PBE+D3(BJ) predicts that MoSSe [P3m1] has a unit cell volume of 221.3 Å³ and a number of formula units Z of 4. PET-MAD-S 1.6 (machine-learned potential) predicts that YPtZnAl2 [I4mm] has a unit-cell volume of 183.9 Å³ and a number of formula units Z of 2. r2SCAN+rVV10 gives triclinic B12H12Zn [P-1, #2] a conventional cell volume (Z = 2) of 451.5 Å³ and a volume per atom of 9.030 Å³. r2SCAN0 gives tetragonal In2S2Te [I4_1md, #109] a cell volume (20 atoms) of 634.2 Å³. DFT-PBEsol predicts that TiSi2 [I4/mcm] has a unit cell volume of 188.1 Å³ and a number of formula units Z of 4. DFT (LDA) predicts that orthorhombic AsCs [Cmcm, #63] has a unit cell volume (Z = 4) of 281.3 Å³. MACE-MPA-0 (machine-learned potential) predicts that TaNbNi2Si4 [P4mm] has a volume of the conventional unit cell of 111.3 Å³ and a number of formula units Z of 1. DFT-PBEsol gives orthorhombic NiPdRh4Zr2 [Cmmm, #65] a unit cell volume of 234.6 Å³, a number of atoms in the cell of 16 and a volume per atom of 14.66 Å³. DFT-r2SCAN gives In11Sn [P6/mmm] a unit cell volume (12 atoms) of 319.4 Å³. DFT-r2SCAN gives tetragonal Ca2GaOSr [P4/mmm, #123] a cell volume of 117.4 Å³ and a number of atoms in the cell of 5. DFT (LDA) predicts that rhombohedral Cu2GaInO4 [R-3m, #166] has a unit cell volume (hexagonal axes) of 289.7 Å³ and a number of atoms in the cell of 24. HSE06+D3 predicts that orthorhombic AlClSe [Pmmn, #59] has a cell volume (Z = 2) of 132.1 Å³.